Simulation summary

1. lithium manganese iron oxide (LiMnFeO₄) (space group Imma): HSE06 highest Fe on-site moment magnitude within atom-centered spheres 4.02 μ_B, highest Mn on-site moment magnitude within atom-centered spheres 2.68 μ_B, highest O on-site moment magnitude within atom-centered spheres 0.21 μ_B
2. HgTeSe₂, antimony-on-selenium substitution (Sb(Se)) in a sheet, 1 in 24: HSE06 calculated maximum gap around the Fermi energy 1.700 eV, calculated HOMO-LUMO energy gap ΔEHL 0.379 eV, total spin moment ms of the cell 1 μ_B, highest spin magnetic moment among all atomic sites 0.127 μ_B
3. YSbSe₃ (space group P2₁/m): r2SCAN+rVV10 compression modulus 32 GPa
4. In0.3125Ga0.6875As0.4375P0.5625/In0.4375Al0.5625P on GaAs(001): HSE06+SOC ΔEc (In₀.₄₃₇₅Al₀.₅₆₂₅P relative to In₀.₃₁₂₅Ga₀.₆₈₇₅As₀.₄₃₇₅P₀.₅₆₂₅) 0.0565 eV, ΔEv (In₀.₃₁₂₅Ga₀.₆₈₇₅As₀.₄₃₇₅P₀.₅₆₂₅ relative to In₀.₄₃₇₅Al₀.₅₆₂₅P) 0.578 eV, calculated band gap of In₀.₃₁₂₅Ga₀.₆₈₇₅As₀.₄₃₇₅P₀.₅₆₂₅ 1.54 eV, calculated band gap of In₀.₄₃₇₅Al₀.₅₆₂₅P 2.18 eV